DFT results

Compound	Symmetry	Theory	Remark	Total spin moment per formula unit [μB]
Co11ZnGa24	I4/mmm	r²SCAN	-	0.00
holmium magnesium titanium oxide (Ho2MgTiO6)	#14	r²SCAN	4f moments left out	0.00